Q: What does r²SCAN give for Pb2O3 (P21/c) (at 600 K)?
A: The median mean free path of heat carriers is 7.5 nm, the κ-weighted median phonon speed is 1.6 km/s and the median phonon lifetime (heat-carrying modes) is 4.4 ps.

Task: estimate the r²SCAN result for CaMg2Al2N4 (Cm, no. 8) (at a temperature of 300 K).
Answer: median mean free path of heat carriers 38 nm, κ-weighted median phonon speed 4.7 km/s and median phonon lifetime (heat-carrying modes) 8.3 ps

Q: What does r²SCAN give for BeSnN2 (I-42d, no. 122) (at a temperature of 300 K)?
A: The median mean free path of heat carriers is 120 nm, the κ-weighted median phonon speed is 3.4 km/s and the median phonon lifetime (heat-carrying modes) is 30 ps.